DFT results

DFT-PBEsol gives FeCoNiAl [P4mm] (remark: another spin order may be lower) a magnetic moment per formula unit of 4.44 μB.

DFT (r2SCAN) predicts that Zn6Ge3Se5S7 [P2221, orthorhombic] has a magnetic moment per formula unit of 0.00 μB.

DFT-PBEsol predicts that Hf2SiSe [P63/mmc, hexagonal] has a magnetic moment per formula unit of 0.00 μB.

HSEsol gives TeO2 [Fdd2] a magnetic moment per formula unit of 0.00 μB.

rMS-RPBEl gives SrLaCoH6 [F-43m] (remark: another spin order may be lower) a magnetic moment per formula unit of 2.00 μB.

r²SCAN+U gives CrVO3 [Cmcm, orthorhombic] a magnetic moment per formula unit of 0.00 μB.

r²SCAN+U+rVV10 predicts that Cs2FeAuCl6 [I4/mmm] has a magnetic moment per formula unit of 0.00 μB.

r²SCAN+U+rVV10 gives CoI2 [I-42d] a magnetic moment per formula unit of 0.00 μB.

r²SCAN+U gives Sr3Ca5Mn8O23 [Pm, monoclinic] a magnetic moment per formula unit of 13.25 μB.

r²SCAN+rVV10 gives SrLu2Se4 [Pnma, orthorhombic] a magnetic moment per formula unit of 0.00 μB.

r²SCAN+U predicts that triclinic copper tungstate (remark: in its own antiferromagnetic order) has a magnetic moment per formula unit of 0.00 μB.

TPSS gives FeCo3PtNi3 [P-4m2] (remark: another spin order may be lower) a magnetic moment per formula unit of 10.09 μB.

r²SCAN+rVV10 predicts that KVF2Cl2 [P4/mmm, tetragonal] (remark: another spin order may be lower) has a magnetic moment per formula unit of 2.00 μB.

PBEsol+SOC gives MoIr2Co [Amm2, orthorhombic] (remark: other calculations of this phase find no net moment) a magnetic moment per formula unit of 0.60 μB.

DFT-PBE gives Dy3IrAl3Si2 [P-62m] (remark: 4f moments left out) a magnetic moment per formula unit of 0.00 μB.

DFT (r2SCAN) gives Pr2NiCoO6 [R-3, rhombohedral] (remark: 4f moments left out) a magnetic moment per formula unit of 3.0 μB.

DFT (r2SCAN) predicts that KCrTe2 [P-3m1, trigonal] has a magnetic moment per formula unit of 0.00 μB.

DFT (r2SCAN) predicts that Heusler Ni2ZrGa [Fm-3m, cubic] has a magnetic moment per formula unit of 0.00 μB.

DFT (r2SCAN) predicts that SmAs2O4Br [P4/mmm, tetragonal] (remark: another spin order may be lower) has a magnetic moment per formula unit of 5.00 μB.

r²SCAN+rVV10 gives Sr2NiI6 [C2/m, monoclinic] (remark: another spin order may be lower) a magnetic moment per formula unit of 2.00 μB.

DFT (r2SCAN) gives Ca3Ni4Si4 [I-43m] a magnetic moment per formula unit of 0.00 μB.

DFT (r2SCAN) gives U7As2N10 [P-3m1, trigonal] a magnetic moment per formula unit of 6.00 μB.

PBEsol+SOC predicts that Fe3Zn [Fm-3m, cubic] has a magnetic moment per formula unit of 6.83 μB.

DFT (r2SCAN) predicts that Nb2Sn [I4/mmm, tetragonal] has a magnetic moment per formula unit of 0.00 μB.

r²SCAN+rVV10 predicts that Sc4AsS3 [R-3m, rhombohedral] has a magnetic moment per formula unit of 0.00 μB.

DFT (r2SCAN) predicts that Sc2TeS2 [Immm, orthorhombic] has a magnetic moment per formula unit of 0.00 μB.

DFT (r2SCAN) predicts that Hf4Os3Zn [R-3m, rhombohedral] has a magnetic moment per formula unit of 0.00 μB.

rVV10 gives CrPS3 [C2/m, monoclinic] (remark: other calculations of this phase find no net moment) a magnetic moment per formula unit of 2.80 μB.

DFT (r2SCAN) predicts that V3Ni10Al [C2/m, monoclinic] has a magnetic moment per formula unit of 0.00 μB.

rev-vdW-DF2 predicts that MgH2 (magnesium hydride) [Cmce, orthorhombic] has a magnetic moment per formula unit of 0.00 μB.

r²SCAN+U gives V5F11 [P21/c, monoclinic] a magnetic moment per formula unit of 0.00 μB.

r²SCAN+rVV10 gives Tl3PmS3 [P21/m, monoclinic] (remark: 4f moments left out) a magnetic moment per formula unit of 0.00 μB.